Simulation summary

1. strontium silver selenide SrAg₃Se₃ [R3̄]: HSE06 hybrid DFT calculated band gap 0.0 eV
2. intermetallic Zr₃Nb₃Ir₂ [Pmm2], cell parameters taken from Ti₃Nb₃Ir₂: DFT-LDA calculated band gap 0.0 eV
3. C₆H₆N₄O₃Pb [P1̄], free holes: r2SCAN + SOC highest power factor over relaxation time (300 K) 8.0 ×10¹⁰ W/(m K² s), highest power factor over relaxation time (600 K) 9.2 ×10¹⁰ W/(m K² s), highest power factor over relaxation time (900 K) 9.7 ×10¹⁰ W/(m K² s)
4. intermetallic Ta₄CoNi [P4/mcc]: r2SCAN meta-GGA states at Fermi level with spin-orbit coupling 0.93 per eV per atom, cohesive energy with spin-orbit coupling 6.77 eV/atom
5. Fe2CoNi [P2/m]: r2SCAN meta-GGA bulk modulus 191 GPa
6. CoSb₂O₃Cl₂ [P1̄]: r2SCAN+U+rVV10 largest spin moment within a sphere 2.56 μB
7. ordered SrSi₀.₅Ge₀.₅O₃ [P2₁]: rigid-ion Morse (force field) lowest optical phonon at the zone centre (negative if imaginary) 32.03 cm⁻¹
8. rubidium scandium protactinium sulfide Rb₃Sc₃PaS₈ [R3̄m]: r2SCAN+rVV10 formation energy -2.0 eV per atom
9. Pd₃Cu/amorphous ZrO₂: r2SCAN with HSE06 band edges (remark: a learned potential made the glass; doubtful) hole barrier 3.10 eV
10. ScHf [P-6m2]: r2SCAN meta-GGA permittivity at 633 nm (ε1) 5.8, permittivity at 633 nm (ε2) 21
11. tantalum chromium carbide Ta₄Cr₂C₃ [P3m1]: PET-OMat-S (machine-learned potential) (remark: without LO-TO splitting) highest zone-center phonon 669 cm⁻¹
12. NaTlNbCl6 [P-31c]: r2SCAN+rVV10 shifted to the HSE06 gap refractive index at long wavelengths 1.93, electronic permittivity 3.73, refractive index at 589 nm 1.78, birefringence at long wavelengths 0.038, birefringence at 589 nm 0.100, onset of direct absorption at 1 per μm 1.55 eV